crystal  space group  system  theory  remark  result
BiSI  P3m1  -  r2SCAN+D3(BJ)  -  lowest q = 0 optical phonon frequency ν_opt (minus sign if imaginary) 63.20 cm-1
Y2W2C3  C2/m  -  r2SCAN  -  plasma frequency ωp 3.11 eV; rms electron group velocity at EF 5.12 ×10⁵ m/s; λ × ρ0 27.2 ×10⁻¹⁶ Ω m²; minimum unscreened plasma frequency 2.38 eV; largest principal plasma frequency 3.54 eV; ρ × λ (best axis) 20.8 ×10⁻¹⁶ Ω m²
amorphous Al25Hf12.5O62.5 (at.%)  -  S_Al, arithmetic mean over sites  HSE06  this method missed its lab check; a learned potential made the glass; often inside a band  vertical defect level above Ev, charge state +2 to +3 -0.41 eV; vertical trap depth below the conduction band edge for q = +2 → +3 6.24 eV
Li2FeBr4  Cmmm  -  r2SCAN+U  -  3d orbital population per Fe atom (occupied states) 6.2; iron 3d band centre (filled states only, valence band top at zero) -3.42 eV; 4p orbital population per Br atom (occupied states) 5.6; bromine 4p band centre (filled states only, valence band top at zero) -2.00 eV
SrGa2P2  P6_3/mmc  -  r2SCAN  -  hole conductivity effective mass (directional harmonic mean) 0.154 m_0; median of the optical transition energies 4.017 eV
ScSbS3  R3c  -  r2SCAN+D3(BJ)-ATM  -  orientationally averaged electronic relative permittivity εr,∞ 8.363; polarization-averaged long-wavelength refractive index 2.892
Na2HfSi2O7  P-1  V_Na, 2i site at (0.24, 0.39, 0.11)  DD-RSH-CAM  further charges may be stable  (1-/0) thermodynamic transition level above the valence band edge 2.33 eV; (1-/0) thermodynamic transition level below the conduction band edge 6.46 eV
ScZr5P6  C2/m  -  r2SCAN  -  mean imaginary part of the interband dielectric function from 800 to 2500 nm 14